{"formula": "Bi2S3(100)/trigonal Si3N4(10-10) interface", "xc": "r2SCAN+rVV10", "separation work [J/m²]": 1.14, "shortest nearest-neighbour distance across the interface [Å]": 2.13, "interface dipole [eV]": -0.49}
{"formula": "C2/m As2Te3(100) on Cmcm BaCu4S3(010)", "xc": "r2SCAN+rVV10", "separation work [J/m²]": 0.57, "shortest nearest-neighbour distance across the interface [Å]": 2.77, "interface dipole [eV]": 1.27}
{"formula": "Im-3m Li(100) on R-3m BaTiF6(11-20)", "xc": "r2SCAN+rVV10", "remark": "this method failed a lab check: work of separation", "separation work [J/m²]": 1.07}
{"formula": "Bi2OS2(001)/Cu2ZnSiTe4(001) interface", "xc": "r2SCAN+rVV10", "separation work [J/m²]": 0.45, "shortest nearest-neighbour distance across the interface [Å]": 2.26}
{"formula": "Ir2Si(100)/orthorhombic perovskite BaTiO3(100) interface", "xc": "r2SCAN+rVV10", "remark": "this method failed a lab check: work of separation", "separation work [J/m²]": 2.14}
{"formula": "Pb2O3(100)/P(010) interface", "xc": "r2SCAN+rVV10", "separation work [J/m²]": 0.36, "shortest nearest-neighbour distance across the interface [Å]": 3.19, "interface dipole [eV]": -0.08}
{"formula": "ZrSi2(021)/SrGa4(101) interface", "xc": "r2SCAN+rVV10", "separation work [J/m²]": 1.83, "shortest nearest-neighbour distance across the interface [Å]": 2.35, "work function difference (ZrSi2 minus SrGa4) [eV]": 0.65}
{"formula": "Na(110)/Nb3B2(100) interface", "xc": "r2SCAN+rVV10", "separation work [J/m²]": 1.41, "shortest nearest-neighbour distance across the interface [Å]": 2.84, "work function difference (Na minus Nb3B2) [eV]": -1.00}